Computed values

compound, space group, functional, remark, result
CaIrN, "P4₂/mmc, No. 131", PET-OMAD-S (machine-learned potential), doubtful: it relaxed to a cell whose proportions differ from the given one's by over 8%, cell volume V 90.59 Å³; number of atoms in the cell 6
diamond-cubic Ge, "Fd-3m, No. 227", AM05, -, cell volume (8 atoms) 185.9 Å³
alpha-Si₃N₄, "P31c, No. 159", PET-MAD-S 1.6 (machine-learned potential), -, cell volume V 292.2 Å³; number of atoms in the cell 28; volume per atom 10.43 Å³
SbAsO₄, "I4₁md, No. 109", MS-B86bl, -, cell volume 304.2 Å³; number of formula units Z 4
simple cubic Si, -, PBE, -, volume of the unit cell (1 atom) 16.30 Å³
Sc2Ti3Si4, P21/c, r2SCAN, -, unit cell volume 295.7 Å³; number of formula units Z 2; volume per atom 16.43 Å³
Mg₃Zn₃SeTe₅, "P3m1, No. 156", PET-MAD-S 1.6 (machine-learned potential), -, cell volume V (Z = 1) 360.2 Å³; volume per atom 30.02 Å³
Ba4Ge, I4/m, r2SCAN, -, unit cell volume (10 atoms) 514.3 Å³
BaSrNiH₄, "Cmcm, No. 63", PET-OMat-S (machine-learned potential), -, unit-cell volume (Z = 4) 452.7 Å³
GeSi2O6, C222, SevenNet-0 (machine-learned potential), -, cell volume 268.1 Å³; number of formula units Z 2
In₂ICl, "I-4m2, No. 119", r2SCAN+rVV10, -, unit-cell volume 518.4 Å³; number of formula units Z 4
BaSnP₂O₈, "P-3m1, No. 164", PBEsol, -, cell volume (12 atoms) 177.0 Å³